PBEsol run on ZrSnO4 (P-42_1m) finished: cell volume V (12 atoms) = 150.2 Å³, volume per atom = 12.52 Å³
HSE06+D3 run on Li2CdSiTe4 (Pmn21) finished: cell volume V (Z = 2) = 455.4 Å³
PET-OMat-S (machine-learned potential) run on Hf4NbC5 (I4/m) finished: cell volume V (20 atoms) = 245.5 Å³
r2SCAN+SOC run on HfTi3Zr4N2 (Fmmm) finished: cell volume V = 677.4 Å³, number of formula units Z = 4, volume per atom = 16.93 Å³
HSEsol run on L12 TiPd3 (Pm-3m) finished: cell volume V = 57.06 Å³, number of atoms in the cell = 4
r2SCAN run on La3Pt4In7 (C2/m) finished: cell volume V (Z = 2) = 649.0 Å³, volume per atom = 23.18 Å³
r2SCAN run on RbCsAuBi (Ama2) finished: cell volume V = 678.2 Å³, number of atoms in the cell = 16
PET-OMat-S (machine-learned potential) run on Cd6PbTe7 (R3m) finished: cell volume V (hexagonal axes, 42 atoms) = 1593 Å³
PBE run on YGa (I4_1/amd) finished: cell volume V = 385.4 Å³, number of formula units Z = 8, volume per atom = 24.09 Å³
r2SCAN+D3 run on Nd2Zr2O7 (Fd-3m) finished: cell volume V = 1219 Å³, number of atoms in the cell = 88
HSE06 run on Zr6C2N (P-31m) finished: cell volume V (Z = 1) = 152.3 Å³
r2SCAN run on V2N (Pnma) finished: cell volume V (Z = 4) = 124.0 Å³, volume per atom = 10.33 Å³
r2SCAN+D3(BJ) run on InNbO4 (Pnc2) finished: cell volume V (Z = 2) = 144.6 Å³
MACE-MPA-0 (machine-learned potential) run on In2Sn2O7 (C2/m) finished: cell volume V = 340.6 Å³, number of formula units Z = 2
r2SCAN run on Co3SeS4 (R3m) finished: cell volume V (hexagonal axes) = 3199 Å³, number of formula units Z = 24
rSCAN run on tetragonal SrC2 (I4/mmm) finished: cell volume V = 114.1 Å³, number of formula units Z = 2
rVV10 run on L12 Ni3Co (Pm-3m) finished: cell volume V = 44.27 Å³, number of formula units Z = 1
PBE run on InSnO3Br (Pmmm) finished: cell volume V = 101.3 Å³, number of formula units Z = 1, volume per atom = 16.88 Å³
r2SCAN+rVV10 run on trirutile Bi2MgO6 finished: cell volume V (Z = 2) = 226.8 Å³, volume per atom = 12.60 Å³
r2SCAN+D3(BJ) run on ZrTe2 (R-3m) finished: cell volume V (hexagonal axes, 18 atoms) = 564.8 Å³
PBEsol run on SrZn2Cl2F4 (Cm) finished: cell volume V = 306.1 Å³, number of formula units Z = 2
r2SCAN run on Sr2MgGa (P4/mmm) finished: cell volume V = 130.9 Å³, number of formula units Z = 1
optPBE-vdW run on CoPtAl2 (Pmc2_1) finished: cell volume V = 112.7 Å³, number of atoms in the cell = 8
r2SCAN run on Cu3VO6 (C2/m) finished: cell volume V = 422.8 Å³, number of formula units Z = 4